Calculated properties

monoclinic Sr10Mg5W2Mo3O30 (C2/m) by r2SCAN → Mo–O nearest-neighbor distance 1.91 angstrom, W–O nearest-neighbor distance 1.92 angstrom, Mg–O nearest-neighbor distance 2.05 angstrom, Sr–O nearest-neighbor distance 2.61 angstrom
monoclinic Rb3AgU2Se6 (C2/m) by r2SCAN+rVV10 → U-site μ_spin magnitude (incl. SOC) 1.90 μB, total spin magnetic moment with spin-orbit coupling 3.77 μB per formula unit
melt-quenched amorphous silicon lanthanum aluminum oxynitride (La/(Si+La+Al) = 0.19, Al/(Si+La+Al) = 0.14, N/(N+O) = 0.3) by r2SCAN+rVV10 (remark: a learned potential made the glass; this method failed its lab check; its conductivities tend to be low) → κAF(100 K) 0.375 W/(m·K), κAF(150 K) 0.556 W/(m·K), κAF(200 K) 0.690 W/(m·K), κAF(250 K) 0.788 W/(m·K), κAF(400 K) 0.960 W/(m·K), κAF(500 K) 1.02 W/(m·K)
melt-quenched amorphous Nb0.61Ti0.39O2.3 by r2SCAN+rVV10 (remark: a learned potential made the glass) → harmonic phonon specific heat at 500 K 0.645 J g⁻¹ K⁻¹, harmonic phonon specific heat at 600 K 0.669 J g⁻¹ K⁻¹
Cd4SSe2Te (R3m) by PET-OMAD-S (machine-learned potential) → Voigt–Reuss–Hill shear modulus 27.15 GPa, E_Hill 71.51 GPa, elastic stiffness coefficient c11 97.24 GPa, elastic stiffness coefficient c12 44.25 GPa, elastic stiffness coefficient c13 51.52 GPa, elastic stiffness coefficient c33 96.95 GPa
Cu2Ga2Se3S (C2) by r2SCAN (remark: signs depend on the cell's orientation) → linear electro-optic coefficient r61 1.96 pm/V, linear electro-optic coefficient r22 -0.38 pm/V
Cs2VF6 (Immm) by r2SCAN+U → local magnetic moment on V 0.78 μB
Mg8SeSTe6 (Pm), -2% uniaxial strain along [010] by HSE06 → volume 31 Å³/atom